First-principles data

YAgO₂ (space group P6₃/mmc) by r²SCAN → unit-cell volume 113.5 Å³, number of atoms in the cell 8
MgGaAlO₄ (space group Imma) by r²SCAN → unit-cell volume 277.2 Å³, number of formula units Z 4, volume per atom 9.900 Å³
La2CuAl7 (space group P4mm) by r²SCAN → unit-cell volume 203.6 Å³, number of formula units Z 1, volume per atom 20.36 Å³
ZrHfO₄ (space group I4̄m2) by r²SCAN → unit-cell volume (12 atoms) 170.2 Å³